Calculated properties

PdIrSi2 in P21/m, monoclinic was studied in LDA, where its unit cell volume (8 atoms) equals 113.7 Å³.

CdCaO2 in P4/mmm, tetragonal was studied in PBE, where its unit cell volume equals 59.52 Å³ and its number of atoms in the cell equals 4.

YPb2Ge in Cmcm was studied in r²SCAN, where its unit cell volume equals 437.6 Å³ and its number of formula units Z equals 4.

zircon-type YbAsO4 was studied in HSE06, where its unit cell volume equals 300.7 Å³, its number of formula units Z equals 4 and its volume per atom equals 12.53 Å³.

Within OFR2, AlCr2C MAX phase is found to have a unit cell volume of 88.64 Å³, a number of atoms in the cell of 8 and a volume per atom of 11.08 Å³.

Within r2SCAN+rVV10, NaGeNS in Pmn21, orthorhombic is found to have a unit cell volume of 130.2 Å³ and a number of formula units Z of 2.

ZrTiGe2Si2 in F222, orthorhombic was studied in optB88-vdW, where its unit cell volume equals 404.7 Å³ and its number of atoms in the cell equals 24.

Within PBEsol, Sb2Ga2P3Cl3 in Pmm2, orthorhombic is found to have a unit cell volume of 226.0 Å³ and a number of atoms in the cell of 10.